crystal, space group, system, theory, remark, result
strontium copper chromium sulfide SrCuCrS3, "P2_1/m, No. 11", "fluorine atom occupying a sulfur lattice site (next to 3 Cr), dopant: F, 16.7%", PBEsol+U, -, net spin moment of the cell 7 μB; largest spin moment on one atom 3.821 μB
L10 MnPt, -, -, DFT (r2SCAN), -, mean linear thermal expansion (1000 K) 11.1 ppm/K; mean linear thermal expansion (1300 K) 11.2 ppm/K
beta-GeS2, "P2_1/c, No. 14", interstitial germanium, DD-RSH-CAM, -, transition level above valence band (+2/0) 2.00 eV; transition level below conduction band (+2/0) 2.39 eV; transition level above valence band (0/-2) 3.76 eV; transition level below conduction band (0/-2) 0.62 eV
ZrTi5Sn3 intermetallic, "P6_3/mcm, No. 193", -, DFT (r2SCAN), -, states at Fermi level with spin-orbit coupling 0.10 per eV per atom
MoO2Br2, Cc, -, r²SCAN+D4, -, volume 22.7 Å³ per atom
Bi4O12Si3, "I-43d, No. 220", temperature: 600 K, DFT (r2SCAN), -, lattice thermal conductivity 1.5 W/(m K); isotopically pure lattice thermal conductivity 1.5 W/(m K); lattice thermal conductivity in 100 nm grains 1.2 W/(m K); lattice thermal diffusivity 0.58 mm²/s; isochoric heat capacity 2.58 MJ/(m³ K); heat capacity weighted anharmonic linewidth percent of frequency 5.2
lithium aluminum selenide LiAlSe2, "I-42d, No. 122", "(110) surface plane, 8.3-Å-thick slab", HSEsol, doubtful: it includes the strain energy of another functional's geometry, surface energy 0.55 J/m²
β-Ga2O3, "C2/m, No. 12", aluminum atom occupying a gallium lattice site neighboring a carbon atom occupying an oxygen lattice site, PBE0, Al_Ga–C_O(+2) has rearranged away from the named sites; the host may rearrange around Al_Ga–C_O(+2); the host may rearrange around C_O(+2), binding energy (positive if they attract) (Al_Ga(0) + C_O(+2) → Al_Ga–C_O(+2)) -0.16 eV
Mn3Al, P63/mmc, -, DFT (LDA), not the ground state; doubtful, volume 10.8 Å³ per atom
AlHfInMgO6, "R3, No. 146", -, hybrid DFT (HSE06), doubtful, hole mass (harmonic mean over directions) 3.425 m_e
NbCoPt6, C2/m, -, DFT (r2SCAN), -, magnetic moment 0.31 μB per atom
Cu5Ga6 intermetallic, "Immm, No. 71", -, DFT (r2SCAN), -, "electrons per atom (filled shells, Cu 3d) 9.7; band centre from the Fermi level (filled shells, Cu 3d) -4.06 eV; electrons per atom (filled shells, Ga 4s) 1.2; band centre from the Fermi level (filled shells, Ga 4s) -7.02 eV; electrons per atom (filled shells, Ga 4p) 2.4; band centre from the Fermi level (filled shells, Ga 4p) -4.58 eV"
bismuth scandium iridium oxide BiScIrO6, "P-31c, No. 163", -, DFT (r2SCAN), -, vibrational free energy (50 K) 62 meV/atom; vibrational free energy (100 K) 59 meV/atom; vibrational free energy (200 K) 48 meV/atom; vibrational free energy (298 K) 30 meV/atom; vibrational free energy (600 K) -64 meV/atom; vibrational free energy (1000 K) -245 meV/atom
wurtzite OZn, "P6_3mc, No. 186", copper atom occupying a zinc lattice site neighboring a sodium atom occupying a zinc lattice site, DFT (r2SCAN), a level of Na_Zn may be missing, binding energy (positive if they attract) (Cu_Zn(+1) + Na_Zn(-1) → Cu_Zn–Na_Zn(0)) 0.53 eV; binding energy (positive if they attract) (Cu_Zn(0) + Na_Zn(-1) → Cu_Zn–Na_Zn(-1)) 0.16 eV
iron silicide Fe6Si, "R-3m, No. 166", at p = 2.5 GPa, PBEsol+DMFT, -, largest lasting moment of a d shell in the paramagnet 2.027 μB; largest instantaneous moment of a d shell 2.429 μB
MgRuCuZn, Pmmm, -, DFT (r2SCAN), -, wavelength (dip in reflectance) 410 nm; reflectance (dip in reflectance) 48 %
Mg5TiPd6 intermetallic, "Cmmm, No. 65", -, DFT (r2SCAN), "metallic, and in good metals electrons carry most of the heat", bulk over shear modulus 3.75; longitudinal sound speed 4.59 km/s; transverse sound speed 2.03 km/s; mean sound speed 2.30 km/s; Debye temperature 273 K; minimum lattice thermal conductivity 0.77 W/(m K)
La6P2SnTe3, "C2/m, No. 12", -, r²SCAN+rVV10, -, elastic constant (C44) 64.4 GPa; elastic constant (C55) 29.8 GPa; elastic constant (C66) 24.3 GPa; elastic constant (C15) 19.6 GPa; elastic constant (C25) -10.4 GPa; elastic constant (C35) -8.4 GPa
GaPSSe3, "P1, No. 1", -, PET-MAD-S 1.6 (machine-learned potential), -, lowest optical phonon at the zone centre (negative if imaginary) 61.67 cm⁻¹
As3Ge3Sc10, "P-62m, No. 189", -, DFT (r2SCAN), -, magnetic moment 0.00 μB per atom
Lu2PdAg, P4/mmm, -, HSE03, -, calculated band gap 0.00 eV
C16H32In2N4, P-1, -, r²SCAN+rVV10, -, "electrons per atom (filled shells, In 5p) 1.9; band centre from the valence band top (filled shells, In 5p) -0.86 eV; electrons per atom (filled shells, C 2p) 2.9; band centre from the valence band top (filled shells, C 2p) -4.63 eV"
rubidium magnesium copper selenide RbMgCuSe2, "Cmme, No. 67", -, DFT-PBEsol, doubtful, electron effective mass 0.32 electron masses
strontium lanthanum iridium oxide SrLa2IrO6, "P2_1/c, No. 14", "(10-1) surface plane, terminated by O over O and O, from the bulk band edges", hybrid DFT (HSE06), -, surface electron affinity 2.65 eV
potassium lanthanum oxide K3LaO3, "Imma, No. 74", -, r²SCAN shifted to the HSE06 gap, -, refractive index at 589 nm (along a) 1.81; refractive index at 589 nm (along b) 1.75; refractive index at 589 nm (along c) 1.84
Mg5In5Sn2 intermetallic, "C2/m, No. 12", -, DFT (r2SCAN), -, permittivity at 633 nm (ε1) -33; permittivity at 633 nm (ε2) 29
Ag2SnTe2Se, Cmc21, Sn vacancy, r²SCAN+rVV10 with HSE06 band edges, -, unpaired electrons (charge 0) 0.00; unpaired electrons (charge -1) 1
barium palladium phosphide BaPd2P2, "I4/mmm, No. 139", -, hybrid DFT (HSE06), -, calculated band gap 0.00 eV
I4_1/amd Mo2N(001)/Fm-3m LiI(100), -, -, r²SCAN+rVV10, this method failed a lab check: work of separation, work of separation 0.62 J/m²
hexagonal GaN, -, carbon atom occupying a gallium lattice site neighboring a zinc atom occupying a gallium lattice site, DFT (r2SCAN), -, "lowest energy found relative to the nearest pair (charge 0, 4.5 Å apart) 0.33 eV"
Mn2Rh intermetallic, "Cmcm, No. 63", -, DFT (r2SCAN), -, mean Bader charge (Mn) 0.51 e; mean Bader charge (Rh) -1.01 e
Sm3Rh3Al, Cmcm, -, "a learned potential, harmonic, on a structure that the potential relaxed and DFT didn't", -, "lowest optical phonon at Γ (negative if imaginary) by a learned potential 35 cm⁻¹; highest phonon at Γ without the LO shift by a learned potential 349 cm⁻¹; lowest phonon among the waves that double the cell (negative if imaginary) by a learned potential 20 cm⁻¹; most imaginary phonon (negative, or 0 if there is none) by a learned potential 0 cm⁻¹; top of the phonon spectrum by a learned potential 358 cm⁻¹; mean phonon frequency by a learned potential 126 cm⁻¹"